- GaSc2BBi4 (P3m1, trigonal): PET-OMat-S (machine-learned potential) unit-cell volume (Z = 1) 255.3 Å³, volume per atom 31.91 Å³
- TiPt3S6Se2 (P3m1, trigonal): PBE+D3(BJ) unit-cell volume 222.0 Å³, number of formula units Z 1
- Mg16GaAl12 (I-43m): DFT-r2SCAN unit-cell volume (58 atoms) 1143 Å³, volume per atom 19.71 Å³
- Li4Sr4Bi3Sb (I4mm, tetragonal): PET-MAD-S 1.6 (machine-learned potential) unit-cell volume (Z = 2) 693.6 Å³
- Li2Ca2Si5O13 (P-1): DFT-r2SCAN unit-cell volume 535.5 Å³, number of formula units Z 2
- CdZn2Se2Te (P3m1, trigonal): MS2 unit-cell volume 156.9 Å³, number of atoms in the cell 6
- Zn2TaN3 (Cmc21, orthorhombic): SOGGA unit-cell volume 297.4 Å³, number of atoms in the cell 24, volume per atom 12.39 Å³
- RuMg (P4/mmm, tetragonal): DFT-PBEsol unit-cell volume 30.16 Å³, number of formula units Z 1
- Mg3Ni2O6 (C2/m): DFT-r2SCAN unit-cell volume 208.6 Å³, number of atoms in the cell 22, volume per atom 9.480 Å³
- Ni5SbTe2 (I4/mmm): r2SCAN+rVV10 unit-cell volume (16 atoms) 270.3 Å³
- ZnCdIn4Se8 (C2): PET-MAD-S 1.6+D3(BJ) (machine-learned potential) unit-cell volume 774.3 Å³, number of formula units Z 2, volume per atom 27.65 Å³
- RbRhS2 (R3m, rhombohedral): PET-MAD-S 1.6+D3(BJ) (machine-learned potential) unit-cell volume (hexagonal axes) 249.8 Å³, number of atoms in the cell 12
- Sm2Au2Cd (P4/mbm): DFT-r2SCAN unit-cell volume 244.2 Å³, number of formula units Z 2
- BaCa3Ag2 (C2/m, monoclinic): DFT-r2SCAN unit-cell volume 845.0 Å³, number of formula units Z 4
- MgSiN2 (R3m, rhombohedral): PET-OMAD-S (machine-learned potential) unit-cell volume (hexagonal axes) 130.6 Å³, number of atoms in the cell 12
- rocksalt CsH: DFT-r2SCAN unit-cell volume 260.2 Å³, number of formula units Z 4